Simulation summary

Q: What does r2SCAN+rVV10 give for RbSrGeCl5 (C2/c, No. 15)?
A: The hole effective mass at 8° from the normal to the bc plane is 1.3 m_e, the effective hole mass along a direction tilted 8° from the c axis is 8.3 m_e and the b-axis hole effective mass is 13 m_e.

Task: estimate the HSE06 result for CdCuOS (P4/nmm, No. 129) (-0.75% biaxial strain in the (100) plane).
Answer: average volume per atom 17.7 Å^3/atom

Q: What does r2SCAN+rVV10 give for SnGe2As3 (C2/m, No. 12) (at 600 K)?
A: The phonon frequency at 50% of cumulative κ_lat (grain size 100 nm) is 54 cm^-1 and the phonon frequency at 90% of cumulative κ_lat (grain size 100 nm) is 101 cm^-1.

Q: What does r2SCAN shifted to the HSE06 gap give for RbNbMoO6 (P3, No. 143)?
A: The long-wavelength refractive index is 1.97, the ion-clamped dielectric constant is 3.90, the refractive index n (λ = 589 nm) is 2.03, the Δn (long-wavelength limit) is 0.243, the birefringence at 589 nm is 0.275 and the Vd is 23.

Q: What does r2SCAN give for Rb5Pu2O8(O2)2 (P-1)?
A: The formation energy relative to the convex hull is 67 meV atom⁻¹, the cohesive energy (E_coh) is 4.23 eV atom⁻¹, the D_calc is 4.39 g/cm3 and the spin-orbit-corrected formation energy per atom is -1.948 eV atom⁻¹.

Q: What does M06-SX give for Hf2PdAl3 (R-3m, No. 166) (on the lattice of Hf2NiAl3)?
A: The calculated Eg is 0.00 eV.

Q: What does r2SCAN+rVV10 give for glassy (Ta2O5)0.562(SiO2)0.328(TiO2)0.109 (remark: a learned potential made the glass)?
A: The harmonic phonon specific heat at 100 K is 0.142 kJ/(kg K), the harmonic phonon specific heat at 150 K is 0.209 kJ/(kg K), the harmonic phonon specific heat at 200 K is 0.262 kJ/(kg K), the harmonic phonon specific heat at 250 K is 0.303 kJ/(kg K), the harmonic phonon specific heat at 300 K is 0.335 kJ/(kg K) and the harmonic phonon specific heat at 400 K is 0.379 kJ/(kg K).

Q: What does r2SCAN give for beryllium(10-10) (P63/mmc, No. 194) (terminated by Be over Be)?
A: The change in distance of the outermost Be atoms from the slab midplane on relaxation is -0.16 Å.

Q: What does r2SCAN with HSE06 band edges give for Mg substituting for Na (Mg_Na) in Na2Li(NH2)3 (P42/m, No. 84) (site 2f at 0.5 0.5 0.25, in equilibrium with the phases into which the crystal would decompose)?
A: The ΔHf (EF = E_VBM + Eg/2) is -0.69 eV.

Task: estimate the r2SCAN+SOC result for Ca3MgO4 (P4/mmm, No. 123).
Answer: SOC-induced valence-band spin splitting 0.00 meV, VB spin-splitting coefficient α 0.00 eV Å, spin splitting of the conduction band 0.00 meV and spin-splitting coefficient αCB 0.00 eV Å

Task: estimate the r2SCAN+SOC result for holes in the valence band of CaBiSbO6 (P-31c, No. 163) (remark: The holes are so heavy that they may hop rather than move in bands, which the calculation assumes).
Answer: thermopower at 300 K for a doping level of 1e+18 cm⁻³ 738 μV K⁻¹, thermopower at 300 K for a doping level of 1e+19 cm⁻³ 540 μV K⁻¹, thermopower at 300 K for a doping level of 1e+20 cm⁻³ 343 μV K⁻¹ and thermopower at 300 K for a doping level of 1e+21 cm⁻³ 160 μV K⁻¹

Task: estimate the PBEsol result for Ta13Nb2(211) (P42/mnm, No. 136).
Answer: surface energy 2.88 J/m^2